Simulation summary

crystal & symmetry & theory & result \\
\hline
SnBi & No. 225 & r²SCAN+rVV10 & total magnetic moment per atom 0.0 μB/atom \\
Ta2Si–InP (001) interface & - & r2SCAN & interfacial energy per unit area (γ_int) 0.96 J m⁻² \\